{"formula": "Sr2Pt2Cd", "sg": "Immm", "case": "(011) surface, ending in half a plane of Cd over Pt", "xc": "DFT-r2SCAN", "surface formation energy [J/m2]": 0.74}